First-principles data

[r2SCAN+rVV10] pyrite-type zinc diselenide (space group Pa3̄), neutral Zn vacancy (V_Zn), at the Zn-rich extreme: energy of formation = 1.8 eV